Simulation summary

formula	space group	method	remark	result
wurtz-stannite Cu<sub>2</sub>ZnSiS<sub>4</sub>	-	hybrid DFT (HSE06)	-	volume of the conventional unit cell (16 atoms) 293.2 Å³
LuNiSiN	P4/nmm	SevenNet-l3i5 (machine-learned potential)	-	unit cell volume 109.4 Å³; number of formula units Z 2; volume per atom 13.68 Å³
ScTi6W	P-6m2	DFT-LDA	-	cell volume (Z = 1) 131.6 Å³
BaCu<sub>2</sub>Si	Pmmn	DFT (r2SCAN)	-	unit cell volume 168.9 Å³; number of formula units Z 2
Ba<sub>3</sub>Bi<sub>2</sub>	R-3c	MACE-MPA-0 (machine-learned potential)	-	unit cell volume (hexagonal axes) 1684 Å³; number of atoms in the cell 30
Y<sub>3</sub>RhAgPdGa<sub>3</sub>	P-6	DFT (r2SCAN)	-	unit cell volume (9 atoms) 178.4 Å³
Cd<sub>6</sub>Au	R-3	DFT-LDA	doubtful: it relaxed to a cell whose proportions differ from the given one's by over 8%	conventional cell volume (hexagonal axes, 21 atoms) 401.2 Å³
ThSc	P4/mmm	r2SCAN+rVV10	-	conventional cell volume (Z = 1) 56.54 Å³
NbV<sub>5</sub>	Cmmm	MACE-MPA-0 (machine-learned potential)	-	unit cell volume (12 atoms) 170.1 Å³
Zr<sub>2</sub>ZnGe	P4/mmm	MACE-MPA-0 (machine-learned potential)	-	conventional cell volume (Z = 1) 74.53 Å³
Mg<sub>3</sub>HgS<sub>4</sub>	I-42m	hybrid DFT (HSE06)	-	volume of the conventional unit cell 374.7 Å³; number of formula units Z 2
LiLuS<sub>2</sub>	R-3m	PET-OMat-S (machine-learned potential)	-	cell volume (hexagonal axes, Z = 3) 233.7 Å³; volume per atom 19.47 Å³
BaY<sub>2</sub>TiO<sub>6</sub>	C2/m	DFT (r2SCAN)	-	unit cell volume (Z = 4) 624.0 Å³; volume per atom 15.60 Å³
CuAuGaAlTe<sub>4</sub>	I-4	DFT (r2SCAN)	-	cell volume (16 atoms) 458.2 Å³
LiRaLaS<sub>3</sub>	Pnma	r2SCAN+rVV10	-	cell volume 636.2 Å³; number of atoms in the cell 24
NaCl	P63/mmc	DFT (PBE)	doubtful	volume of the conventional unit cell 111.8 Å³; number of atoms in the cell 4
HfNF	F-43m	PET-MAD-S 1.6 (machine-learned potential)	-	cell volume (Z = 4) 135.5 Å³; volume per atom 11.29 Å³
CrB-type TaB	-	DFT (PBE)	-	volume of the conventional unit cell 91.01 Å³; number of atoms in the cell 8; volume per atom 11.38 Å³
CsKS	R-3m	DFT (PBEsol)	-	unit cell volume (hexagonal axes) 682.8 Å³; number of atoms in the cell 18; volume per atom 37.93 Å³
Cs<sub>2</sub>SiS<sub>3</sub>	C2/m	r2SCANh	-	cell volume (24 atoms) 808.3 Å³
AgGaP<sub>2</sub>Se<sub>2</sub>S<sub>4</sub>	P1	HSE06+D3(BJ)	-	unit cell volume (10 atoms) 205.7 Å³
GaN	-	PET-OMAD-S (machine-learned potential)	-	volume of the conventional unit cell 45.52 Å³; number of formula units Z 2
Zn2SeTe	R-3m	DFT (PBE)	-	volume of the conventional unit cell (hexagonal axes) 264.1 Å³; number of formula units Z 3
BaLaS<sub>2</sub>F	P4/nmm	HISS+SOC	-	conventional cell volume 259.7 Å³; number of formula units Z 2